First-principles data

Within PBEsol, Zr3PdNi3As4 [Pm] is found to have a volume of the conventional unit cell of 178.6 Å³, a number of atoms in the cell of 11 and a volume per atom of 16.23 Å³.